Simulation summary

Q: What does r2SCAN give for CaIr2Ge2 in I4/mmm?
A: The constant-volume heat capacity (Cv, 50 K) is 34.5 J/(mol K), the constant-volume heat capacity (Cv, 100 K) is 78.0 J/(mol K), the constant-volume heat capacity (Cv, 200 K) is 109.0 J/(mol K), the constant-volume heat capacity (Cv, 298 K) is 117.0 J/(mol K), the constant-volume heat capacity (Cv, 600 K) is 123.0 J/(mol K) and the constant-volume heat capacity (Cv, 1000 K) is 124.0 J/(mol K).

Q: What does r2SCAN give for Ta4CoP in P4/mcc?
A: The constant-volume heat capacity (Cv, 50 K) is 39.6 J/(mol K), the constant-volume heat capacity (Cv, 100 K) is 90.0 J/(mol K), the constant-volume heat capacity (Cv, 200 K) is 127.8 J/(mol K), the constant-volume heat capacity (Cv, 298 K) is 138.6 J/(mol K), the constant-volume heat capacity (Cv, 600 K) is 147.0 J/(mol K) and the constant-volume heat capacity (Cv, 1000 K) is 148.8 J/(mol K).

Task: estimate the r2SCAN result for ZrVP in Pnma.
Answer: constant-volume heat capacity (Cv, 50 K) 6.9 J/(mol K), constant-volume heat capacity (Cv, 100 K) 29.4 J/(mol K), constant-volume heat capacity (Cv, 200 K) 56.1 J/(mol K), constant-volume heat capacity (Cv, 298 K) 65.1 J/(mol K), constant-volume heat capacity (Cv, 600 K) 72.3 J/(mol K) and constant-volume heat capacity (Cv, 1000 K) 73.8 J/(mol K)

Q: What does r2SCAN give for Pb2TeO5 in C2/c?
A: The constant-volume heat capacity (Cv, 50 K) is 48.0 J/(mol K), the constant-volume heat capacity (Cv, 100 K) is 84.8 J/(mol K), the constant-volume heat capacity (Cv, 200 K) is 135.2 J/(mol K), the constant-volume heat capacity (Cv, 298 K) is 161.6 J/(mol K), the constant-volume heat capacity (Cv, 600 K) is 188.0 J/(mol K) and the constant-volume heat capacity (Cv, 1000 K) is 195.2 J/(mol K).